DFT results

formula	space group	theory	minimum plasma energy ħω_p over all directions [eV]	maximum plasma frequency over all directions [eV]	plasma frequency ω$_{p}$ along a [eV]	plasma frequency ω$_{p}$ along b [eV]	ħω_p,c [eV]	rms Fermi velocity [10⁵ m/s]
Ti$_{3}$Mg$_{2}$N$_{5}$	#166	r2SCAN	0.48	3.55	3.55	3.55	0.48	4.57